Calculated properties

| crystal | space group | functional | result |
|---|---|---|---|
| tetragonal CsLa2I5 | I4/mcm | hybrid DFT (HSE06) | calculated band gap Eg 0.77 eV |
| wurtzite CdTe | P63mc | PET-OMAD-S (machine-learned potential) | frequency of the lowest Γ-point optical mode (negative values denote imaginary frequencies) 27.23 cm-1 |
| trigonal In5AlP6 | P3m1 | PBE+D3(BJ) | harmonic mean of the directional hole effective masses 0.181 m_0 |
| hexagonal Li2ZnSi | P6_3/mmc | DFT (r2SCAN) | lowest principal value of ρe-ph at room temperature from the r2SCAN functional 15.97 micro-ohm cm; resistivity anisotropy ρ_max/ρ_min (r2SCAN) 4.64; r2SCAN electron-phonon resistivity at 77 K in the Ziman approximation 2.20 micro-ohm cm; temperature coefficient of the phonon-limited resistivity at room temperature in r2SCAN 0.41 % per K; τ_Drude (300 K, r2SCAN) 25.9 fs; ħω_p (r²SCAN) 2.95 eV |